Calculated properties

At the DFT (r2SCAN) level, the Mg-In-Bi compound Mg₄In₇Bi (C2/m) shows a σ_abs/V for a small spherical nanoparticle in water at λ = 400–700 nm of 5.6 μm²/μm³ and a σ_abs/V for a small spherical nanoparticle in water at λ = 700–1350 nm of 1.6 μm²/μm³.
According to DFT (r2SCAN), the Nb-Zn-Al compound NbZnAl₂ (P4/mmm) has a σ_abs/V for a small spherical nanoparticle in water at λ = 400–700 nm of 16 μm²/μm³ and a σ_abs/V for a small spherical nanoparticle in water at λ = 700–1350 nm of 7.3 μm²/μm³.
According to DFT (r2SCAN), NiAuZn6 (C2/m) has a σ_abs/V for a small spherical nanoparticle in water at λ = 400–700 nm of 12 μm²/μm³ and a σ_abs/V for a small spherical nanoparticle in water at λ = 700–1350 nm of 3.8 μm²/μm³.
At the DFT (r2SCAN) level, Ca2CuZn (P4/mmm) shows a σ_abs/V for a small spherical nanoparticle in water at λ = 400–700 nm of 36 μm²/μm³ and a σ_abs/V for a small spherical nanoparticle in water at λ = 700–1350 nm of 6.2 μm²/μm³.
At the DFT (r2SCAN) level, the Sc-Mg-Ir compound ScMgIr₂ (P4/mmm) shows a σ_abs/V for a small spherical nanoparticle in water at λ = 400–700 nm of 22 μm²/μm³ and a σ_abs/V for a small spherical nanoparticle in water at λ = 700–1350 nm of 6.2 μm²/μm³.
At the DFT (r2SCAN) level, HoCd3 (Cmcm) shows a σ_abs/V for a small spherical nanoparticle in water at λ = 400–700 nm of 19 μm²/μm³ and a σ_abs/V for a small spherical nanoparticle in water at λ = 700–1350 nm of 5.1 μm²/μm³.
At the DFT (r2SCAN) level, the Sc-Ni-Rh-Ga compound Sc₄NiRh₂Ga (R3̄m) shows a σ_abs/V for a small spherical nanoparticle in water at λ = 400–700 nm of 20 μm²/μm³ and a σ_abs/V for a small spherical nanoparticle in water at λ = 700–1350 nm of 8.1 μm²/μm³.
According to DFT (r2SCAN), the La-Rh-Ga compound La₂Rh₅Ga₄ (Fmmm) has a σ_abs/V for a small spherical nanoparticle in water at λ = 400–700 nm of 19 μm²/μm³ and a σ_abs/V for a small spherical nanoparticle in water at λ = 700–1350 nm of 4.5 μm²/μm³.
According to DFT (r2SCAN), Sc3Ni4P4 (Immm) has a σ_abs/V for a small spherical nanoparticle in water at λ = 400–700 nm of 14 μm²/μm³ and a σ_abs/V for a small spherical nanoparticle in water at λ = 700–1350 nm of 4.8 μm²/μm³.
At the DFT (r2SCAN) level, Zr3NiRhAuZn3 (P-6) shows a σ_abs/V for a small spherical nanoparticle in water at λ = 400–700 nm of 13 μm²/μm³ and a σ_abs/V for a small spherical nanoparticle in water at λ = 700–1350 nm of 5.2 μm²/μm³.
According to DFT (r2SCAN), the Ti-Ni-Ir-Zn compound TiNiIrZn (I4̄m2) has a σ_abs/V for a small spherical nanoparticle in water at λ = 400–700 nm of 11 μm²/μm³ and a σ_abs/V for a small spherical nanoparticle in water at λ = 700–1350 nm of 4.5 μm²/μm³.
At the DFT (r2SCAN) level, radium technetium phosphide (RaTc₂P₂) (I4/mmm) shows a σ_abs/V for a small spherical nanoparticle in water at λ = 400–700 nm of 19 μm²/μm³ and a σ_abs/V for a small spherical nanoparticle in water at λ = 700–1350 nm of 7.6 μm²/μm³.
According to DFT (r2SCAN), ordered Rb₀.₅Na₀.₅AlSi (P4mm) has a σ_abs/V for a small spherical nanoparticle in water at λ = 400–700 nm of 7.0 μm²/μm³ and a σ_abs/V for a small spherical nanoparticle in water at λ = 700–1350 nm of 1.6 μm²/μm³.
At the DFT (r2SCAN) level, SrYMg2Au4 (R-3m) shows a σ_abs/V for a small spherical nanoparticle in water at λ = 400–700 nm of 35 μm²/μm³ and a σ_abs/V for a small spherical nanoparticle in water at λ = 700–1350 nm of 5.0 μm²/μm³.
At the DFT (r2SCAN) level, strontium nickel ruthenium phosphide (SrNiRuP₂) (I4̄m2) shows a σ_abs/V for a small spherical nanoparticle in water at λ = 400–700 nm of 21 μm²/μm³ and a σ_abs/V for a small spherical nanoparticle in water at λ = 700–1350 nm of 9.0 μm²/μm³.
At the r2SCAN+rVV10 level, As1 La6 S2 Sb3 (C2/m) shows a σ_abs/V for a small spherical nanoparticle in water at λ = 400–700 nm of 12 μm²/μm³ and a σ_abs/V for a small spherical nanoparticle in water at λ = 700–1350 nm of 7.6 μm²/μm³.
According to DFT (r2SCAN), scandium rhenium carbide (Sc₅Re₂C₇) (Cmmm) has a σ_abs/V for a small spherical nanoparticle in water at λ = 400–700 nm of 12 μm²/μm³ and a σ_abs/V for a small spherical nanoparticle in water at λ = 700–1350 nm of 5.8 μm²/μm³.
According to DFT (r2SCAN), yttrium palladium germanide (Y₂Pd₃Ge₅) (Ibam) has a σ_abs/V for a small spherical nanoparticle in water at λ = 400–700 nm of 16 μm²/μm³ and a σ_abs/V for a small spherical nanoparticle in water at λ = 700–1350 nm of 5.3 μm²/μm³.
At the DFT (r2SCAN) level, the Nd-Ga compound NdGa₆ (P4/nbm) shows a σ_abs/V for a small spherical nanoparticle in water at λ = 400–700 nm of 8.4 μm²/μm³ and a σ_abs/V for a small spherical nanoparticle in water at λ = 700–1350 nm of 2.6 μm²/μm³.
At the DFT (r2SCAN) level, the La-Mg-Ni compound LaMg₅Ni₂ (Immm) shows a σ_abs/V for a small spherical nanoparticle in water at λ = 400–700 nm of 18 μm²/μm³ and a σ_abs/V for a small spherical nanoparticle in water at λ = 700–1350 nm of 4.8 μm²/μm³.